DFT results

Q: What does DFT-r2SCAN give for Li3HgN (Pm-3m)?
A: The magnetic moment is 0.00 μB/formula unit.

Task: estimate the r2SCAN+rVV10 result for BaTe3 (P-42_1m).
Answer: net magnetic moment 0.00 μB per formula unit

Q: What does HSEsol give for Na2ZnSiTe4 (P4/nbm)?
A: The net moment per formula unit is 0.00 μB.

Task: estimate the r2SCAN+D4 result for monoclinic NbTe2 (C2/m).
Answer: magnetic moment 0.00 μB per formula unit

Q: What does DFT-r2SCAN give for BaInF5 (P2_1/c)?
A: The net magnetic moment is 0.00 μB per formula unit.

Q: What does DFT-r2SCAN give for GdRh3Pb2 (P-3m1)?
A: The net moment is 0.00 μB/formula unit.

Task: estimate the DFT-r2SCAN result for Nb2Ni3Si (P4_332).
Answer: magnetic moment 2.80 μB/formula unit

Task: estimate the DFT-r2SCAN result for LiReO4 (Cmcm).
Answer: net magnetic moment 0.00 μB/formula unit

Q: What does DFT-r2SCAN give for LaOsAs2 (Pmma)?
A: The net moment per formula unit is 0.00 μB.

Task: estimate the DFT-PBEsol result for CoFe (P2/c) (remark: another spin order may be lower).
Answer: total spin moment per formula unit 4.33 μB

Task: estimate the DFT (LDA) result for UPt (R-3m).
Answer: magnetic moment per formula unit 0.00 μB

Task: estimate the r2SCAN+rVV10 result for InTe5 (Cm).
Answer: magnetic moment 0.00 μB per formula unit

Task: estimate the DFT-PBEsol result for Ti3Co2Cu (P4/mmm).
Answer: magnetic moment 0.00 μB/formula unit

Task: estimate the v2-sregTM result for Ti2CrIr2CuGa2 (P-4m2) (remark: another spin order may be lower).
Answer: total magnetic moment 1.41 μB/formula unit

Task: estimate the DFT-PBEsol result for Sb2V2P3Cl3 (Pmm2) (remark: another spin order may be lower).
Answer: magnetic moment per formula unit 3.95 μB

Task: estimate the DFT-r2SCAN result for LiSbSe2 (R-3m).
Answer: total spin moment per formula unit 0.00 μB

Q: What does DFT-r2SCAN give for Cu2ZnTcO6 (P1)?
A: The magnetic moment is 1.0 μB per formula unit.

Task: estimate the DFT-r2SCAN result for rock-salt ScS (Fm-3m).
Answer: net magnetic moment 0.00 μB/formula unit

Q: What does r2SCAN+U give for Li4FeZrO6 (C2)?
A: The net magnetic moment is 0.00 μB per formula unit.

Task: estimate the DFT-r2SCAN result for Ba3ScHf2O9 (P-3m1).
Answer: total spin moment 1.00 μB per formula unit

Task: estimate the DFT-r2SCAN result for Ba2La2O5 (C2/m).
Answer: magnetic moment 0.00 μB/formula unit

Q: What does DFT-HSE06 give for IrCo3Si2 (Pmc2_1) (remark: other calculations of this phase find no net moment)?
A: The total spin moment per formula unit is 3.25 μB.

Q: What does DFT-r2SCAN give for YAgPb (P-62m)?
A: The net moment is 0.00 μB/formula unit.

Q: What does DFT-PBE give for FeB-type LaSi?
A: The total magnetic moment is 0.00 μB per formula unit.